Computed values

According to r2SCAN+U, O<sub>11</sub>PbV<sub>6</sub> [#9] has a stiffness coefficient c<sub>46</sub> of 5.8 GPa.
At the r2SCAN level, L12-ordered NiPt<sub>3</sub> shows a density of 18.73 g/cm^3, an energy relative to the most stable decomposition products of 13 meV/atom, an E<sub>coh</sub> per atom of 5.51 eV/atom and a density of states at the Fermi energy of 1.30 per eV per atom.
At the HSE06 + spin-orbit coupling level, InP/In0.3125Al0.6875As0.875P0.125 on InP(001) shows a CBO (In<sub>0.3125</sub>Al<sub>0.6875</sub>As<sub>0.875</sub>P<sub>0.125</sub> − InP) of 0.519 eV, a VBO (InP − In<sub>0.3125</sub>Al<sub>0.6875</sub>As<sub>0.875</sub>P<sub>0.125</sub>) of -0.140 eV, a calculated energy gap of InP of 1.384 eV and a calculated energy gap of In<sub>0.3125</sub>Al<sub>0.6875</sub>As<sub>0.875</sub>P<sub>0.125</sub> of 1.763 eV.
According to r2SCAN, Pt<sub>2</sub>SbSn [#51] has a Fermi-level density of states of 0.43 per eV per atom.